DFT results

At the MACE-MPA-0 (machine-learned potential) level, IrCo5Pt2 (space group Amm2) shows a volume of the unit cell of 203.3 Å³, a number of formula units Z of 2 and a volume per atom of 12.70 Å³.
According to hybrid DFT (HSE06), AuAlS2 (space group I-42d) has a unit cell volume of 333.5 Å³ and a number of atoms in the cell of 16.
At the DFT (r2SCAN) level, NbPd3Zn2 intermetallic (space group P4/mmm) shows a conventional cell volume of 87.84 Å³, a number of formula units Z of 1 and a volume per atom of 14.64 Å³.
At the r2SCAN+rVV10 level, Y2In12Sn10PTe23 (space group Imm2) shows a unit cell volume (Z = 2) of 2931 Å³.
According to DFT (PBE), InGaAl2N4 (space group P-42m) has a volume of the unit cell of 97.12 Å³, a number of formula units Z of 1 and a volume per atom of 12.14 Å³.
According to PET-OMAD-S (machine-learned potential), CaAl2Si2-type BaCd2As2 has a volume of the conventional unit cell of 133.8 Å³, a number of formula units Z of 1 and a volume per atom of 26.76 Å³.
According to DFT (r2SCAN), ScPt2 intermetallic (space group Fd-3m) has a cell volume V of 416.6 Å³ and a number of formula units Z of 8.
At the DFT (PBE) level, Cu3Au-type PtCu3 shows a volume of the unit cell (4 atoms) of 51.84 Å³.
At the PET-OMAD-S (machine-learned potential) level, the zirconium boride Zr2B (space group R3m) shows a cell volume (hexagonal axes, 18 atoms) of 297.0 Å³.
At the r2SCAN+rVV10 level, TaP2NCl12 (space group C2/c) shows a conventional cell volume (64 atoms) of 1637 Å³ and a volume per atom of 25.58 Å³.
According to hybrid DFT (HSE06), the tungsten molybdenum cobalt silicide W2MoCo2Si4 (space group P3m1) has a unit cell volume of 131.6 Å³ and a number of atoms in the cell of 9.
At the PET-OMAD-S (machine-learned potential) level, In3BN2SbP (space group Cm) shows a unit cell volume of 295.5 Å³, a number of atoms in the cell of 16 and a volume per atom of 18.47 Å³.
At the DFT (PBE) level, ordered CdTe0.5Se0.5 (space group P-4m2) shows a volume of the unit cell (4 atoms) of 132.0 Å³ and a volume per atom of 33.00 Å³.
According to PET-OMAD-S (machine-learned potential), CaRhBi (space group Pnma) has a cell volume V (Z = 4) of 270.5 Å³.
At the DFT (r2SCAN) level, Ti10OsSb5 (space group I422) shows a volume of the unit cell of 581.1 Å³ and a number of atoms in the cell of 32.
At the DFT (PBEsol) level, Ag12In3Sn intermetallic (space group Im-3m) shows a cell volume V (32 atoms) of 570.9 Å³.